Task: estimate the r2SCAN meta-GGA result for AsLiO5Pt (P-1).
Answer: volume of the unit cell 177.0 Å³, number of atoms in the cell 16 and volume per atom 11.06 Å³

Task: estimate the r2SCAN meta-GGA result for Au3Ba8Sr4 (P-3m1).
Answer: cell volume V (15 atoms) 818.1 Å³